Simulation summary

Calculations on Pt$_{14}$CoW [P4/mmm] with r2SCAN yield a magnetic moment per formula unit of 0.00 μB.
Calculations on Al$_7$Ag$_5$Ca [Imm2] with r2SCAN yield a magnetic moment per formula unit of 0.00 μB.
With r²SCAN+U, we obtain for CrMnO$_3$ [Ibca] a magnetic moment per formula unit of 7.0 μB.
Calculations on ZrPu$_2$Ca$_3$N$_6$ [C2/m] with r2SCAN yield a magnetic moment per formula unit of 8.00 μB.
Calculations on TiRaO$_3$ [R3m] with r2SCAN yield a magnetic moment per formula unit of 0.00 μB.
With r²SCAN+rVV10, we obtain for C$_{18}$H$_{18}$Eu$_2$N$_2$O$_{22}$ [P$\bar{1}$] a magnetic moment per formula unit of 6.00 μB.
With r2SCAN, we obtain for NiFePt$_2$Co$_6$ [Amm2] (remark: another spin order may be lower) a magnetic moment per formula unit of 15.54 μB.
Calculations on YAu3S3 [R-3c] with r²SCAN+rVV10 yield a magnetic moment per formula unit of 0.00 μB.
With PBEsol+SOC, we obtain for Al$_2$Np [Fd$\bar{3}$m] (remark: other calculations of this phase find no net moment) a magnetic moment per formula unit of 3.59 μB.
With HISS, we obtain for NiVSb [P6$_3$/mmc] (remark: other calculations of this phase find no net moment) a magnetic moment per formula unit of 2.92 μB.
Calculations on CoCu$_3$ [Pm$\bar{3}$m] with PBEsol (remark: another spin order may be lower) yield a magnetic moment per formula unit of 1.22 μB.
With r²SCAN+rVV10, we obtain for Ta$_2$HfC$_3$ [Immm] a magnetic moment per formula unit of 0.00 μB.